DFT results

Formula & Space group & Method & Result \\
\hline
Ca4FeGa3O10 & P21/c & r2SCAN+U & splitting between the top valence band and the next same-spin band 0.00 eV \\
C6H8GdNO9S & P-1 & r2SCAN+rVV10 & splitting between the top valence band and the next same-spin band 0.01 eV; E_VBM − E_VBM(opposite spin) 0.01 eV \\